| formula | theory | heat of formation [eV atom⁻¹] |
|---|---|---|
| 211 MAX phase Hf<sub>2</sub>AlC | SOGGA | -0.74 |